the NbO$_2$ (001) surface (space group P2$_1$/c, No. 14) (outermost layer O, subsurface O and Nb) was studied in r2SCAN meta-GGA, where its mean in-plane tensile surface stress equals 1.5 N/m.

the ZrNi$_4$Ag (100) surface (space group F-43m, No. 216) (outermost layer a half-occupied layer of Ag, subsurface 2 Ni) was studied in r2SCAN meta-GGA, where its mean in-plane tensile surface stress equals 1.9 N/m.

Within r2SCAN meta-GGA, the (110) surface of Ti3AuH3 (space group Pm-3n) (ending in half a plane of Au over TiH) is found to have a mean in-plane tensile surface stress of 1.6 N/m.

Within r²SCAN+rVV10, the BaAs$_3$ (001) surface (space group C2/m, No. 12) (outermost layer Ba, subsurface As) is found to have a mean in-plane tensile surface stress of 0.0 N/m.

Within r2SCAN meta-GGA, the ErZn$_2$ (001) surface (space group Imma, No. 74) (outermost layer 2 Zn, subsurface Er) is found to have a mean in-plane tensile surface stress of 0.2 N/m.

Within r²SCAN+rVV10, the cubic antiperovskite La$_3$AlN (110) surface (outermost layer a half-occupied layer of La, subsurface LaAlN) is found to have a mean in-plane tensile surface stress of 1.2 N/m.

the tau-Nb$_2$Co$_{21}$B$_6$ (100) surface (outermost layer a half-occupied layer of Nb, subsurface B) was studied in r2SCAN meta-GGA, where its mean in-plane tensile surface stress equals 1.6 N/m.

the Ba$_3$MoN$_3$ (10-11) surface (space group P6$_3$/m, No. 176) (outermost layer Ba, subsurface Ba and N) was studied in r²SCAN+rVV10, where its mean in-plane tensile surface stress equals -0.1 N/m.

Within r2SCAN meta-GGA, the La$_2$Ni$_5$B$_4$ (110) surface (space group C2/m, No. 12) (outermost layer B, subsurface Ni) is found to have a mean in-plane tensile surface stress of 2.1 N/m.

Within r2SCAN meta-GGA, the (310) surface of Ag4OF2 (space group C2/m) (ending in Ag over F, Ag and O) is found to have a mean in-plane tensile surface stress of 0.5 N/m.

the cubic K$_2$TeCl$_6$ (311) surface (outermost layer Cl (out of KCl$_3$), subsurface KCl$_2$ (out of KCl$_3$) and Te) was studied in r²SCAN+rVV10, where its mean in-plane tensile surface stress equals -0.2 N/m.

The (11-1) surface of HoNbO4 (space group C2/c) (ending in O over Ho) was studied in r2SCAN meta-GGA (remark: 4f levels left out), where its mean in-plane tensile surface stress equals 1.2 N/m.

the fergusonite YNbO$_4$ (010) surface (outermost layer 2 O, subsurface Y) was studied in r2SCAN meta-GGA, where its mean in-plane tensile surface stress equals 1.2 N/m.

Within r2SCAN meta-GGA, the Np$_2$Se$_5$ (001) surface (space group P4$_2$/nmc, No. 137) (outermost layer 2 Se, subsurface Np) is found to have a mean in-plane tensile surface stress of 0.3 N/m.

the ordered Sn$_{0.25}$Ge$_{0.75}$Te (11-20) surface (space group R3m, No. 160) (outermost layer a half-occupied layer of Ge$_2$Te$_2$, subsurface SnGeTe$_2$) was studied in r²SCAN+rVV10, where its mean in-plane tensile surface stress equals 0.3 N/m.

Within r²SCAN+U, the Sr$_2$Ti$_6$O$_{13}$ (100) surface (space group C2/m, No. 12) (outermost layer a half-occupied layer of O, subsurface Sr) is found to have a mean in-plane tensile surface stress of -0.1 N/m.

The (101) face of tetragonal cerium palladium arsenide CePd2As2 (space group No. 139) (As termination above Pd) was studied in r2SCAN meta-GGA, where its mean in-plane tensile surface stress equals 1.0 N/m.

Within r2SCAN meta-GGA, the SrPd$_2$Cu$_3$ (10-11) surface (space group P6/mmm, No. 191) (outermost layer a half-occupied layer of Cu, subsurface Pd) is found to have a mean in-plane tensile surface stress of 0.9 N/m.